Formula  Space group  System  Method  Result
CsY2TlTe4  No. 187  -1.2% biaxial strain in the (0001) plane  r2SCAN  mean atomic volume 36.8 A^3/atom
ordered Ga0.875Al0.125As  No. 216  -  r2SCAN+rVV10  bulk modulus B_0 75 GPa